First-principles data

ZrNbO4 [R-3m] | PET-MAD-S 1.6 (machine-learned potential) | unit-cell volume (hexagonal axes) 191.0 Å³ | number of atoms in the cell 18
orthorhombic Nb2Ru2GeSi [Pmc2_1, orthorhombic] | PET-OMat-S (machine-learned potential) | unit-cell volume (12 atoms) 184.9 Å³ | volume per atom 15.41 Å³
rhombohedral Ba2IrGa2 [R-3m, rhombohedral] | r2SCAN+rVV10 | unit-cell volume (hexagonal axes, Z = 3) 464.8 Å³ | volume per atom 30.99 Å³
trigonal LaAuAsH [P3m1, trigonal] | vdW-DF2 | unit-cell volume (Z = 1) 85.16 Å³
monoclinic K2GeO2S [C2/m, monoclinic] | r²SCAN | unit-cell volume 517.4 Å³ | number of formula units Z 4 | volume per atom 21.56 Å³
tetragonal LaPd3Si [P4mm, tetragonal] | MACE-MPA-0 (machine-learned potential) | unit-cell volume 95.00 Å³ | number of atoms in the cell 5
rhombohedral Zn2GeO4 (zinc orthogermanate) [R-3, rhombohedral] | rigid-ion Morse (force field) | unit-cell volume (hexagonal axes, 126 atoms) 1665 Å³ | volume per atom 13.22 Å³
wurtzite aluminium arsenide | PET-OMat-S (machine-learned potential) | unit-cell volume 94.23 Å³ | number of atoms in the cell 4
orthorhombic MgCd3Se2Te2 [Cmmm, orthorhombic] | MACE-MPA-0 (machine-learned potential) | unit-cell volume 415.2 Å³ | number of formula units Z 2 | volume per atom 25.95 Å³
orthorhombic Ca2MgRh2 [Immm, orthorhombic] | PET-OMat-S (machine-learned potential) | unit-cell volume (Z = 2) 218.3 Å³
Tb2MgIr2 [C2/c] | r²SCAN | unit-cell volume (Z = 4) 424.4 Å³
rhombohedral Rb6Au3O [R-3, rhombohedral] | r²SCAN | unit-cell volume (hexagonal axes) 2522 Å³ | number of atoms in the cell 60
tetragonal Ir2ZnAl [I4/mmm, tetragonal] | PBEsol | unit-cell volume (Z = 2) 106.8 Å³ | volume per atom 13.35 Å³
Hf3ZrO8 [I-42m] | HSE06 | unit-cell volume 265.9 Å³ | number of formula units Z 2
tetragonal Cs2NbOBr5 [I4mm, tetragonal] | r2SCAN+rVV10 | unit-cell volume (Z = 2) 595.1 Å³
FePd [P-6m2] | MACE-MPA-0 (machine-learned potential) | unit-cell volume 28.21 Å³ | number of formula units Z 1
cubic NiTa2 [Fm-3m, cubic] | PBE | unit-cell volume (Z = 4) 210.7 Å³
tetragonal Ti2Mo2AgCu3 [P4mm, tetragonal] | r²SCAN | unit-cell volume 117.0 Å³ | number of atoms in the cell 8
tetragonal NaC (disodium acetylide) [I4_1/acd, tetragonal] | PBEsol | unit-cell volume 564.0 Å³ | number of formula units Z 16
orthorhombic Si4GeSn3 [Cmm2, orthorhombic] | LDA | unit-cell volume 389.7 Å³ | number of formula units Z 2
Cd5MnPt6 [Immm] | PBEsol | unit-cell volume 390.1 Å³ | number of formula units Z 2 | volume per atom 16.25 Å³
cubic Sc2PtZn [Fm-3m, cubic] | PET-OMAD-S (machine-learned potential) | unit-cell volume (16 atoms) 278.9 Å³
Si (elemental silicon) | HSEsol | unit-cell volume 159.0 Å³ | number of atoms in the cell 8
cubic CaInF6 [Fm-3m, cubic] | PET-MAD-S 1.6 (machine-learned potential) | unit-cell volume 639.0 Å³ | number of formula units Z 4
tetragonal BaSr2Zn [P4mm, tetragonal] | PBEsol | unit-cell volume 165.2 Å³ | number of atoms in the cell 4
FePtPd6 [P4/mmm] | EAM (force field) | unit-cell volume 114.5 Å³ | number of formula units Z 1
trigonal LiRhS2 [P-3m1, trigonal] | PBEsol | unit-cell volume 61.19 Å³ | number of formula units Z 1 | volume per atom 15.30 Å³
tetragonal CdCuO2 [I-42d, tetragonal] | r²SCAN | unit-cell volume 219.3 Å³ | number of formula units Z 4
orthorhombic KBr7 [Cmcm, orthorhombic] | r2SCAN+rVV10 | unit-cell volume (Z = 4) 1105 Å³
tetragonal MnCu4S5 [I-4, tetragonal] | BEEF-vdW | unit-cell volume (Z = 2) 364.4 Å³ | volume per atom 18.22 Å³
tetragonal NiPt5 [P4/mmm, tetragonal] | LDA (remark: doubtful) | unit-cell volume 83.95 Å³ | number of atoms in the cell 6 | volume per atom 13.99 Å³
rock salt magnesium sulphide [Fm-3m, cubic] | revPBE | unit-cell volume (8 atoms) 148.9 Å³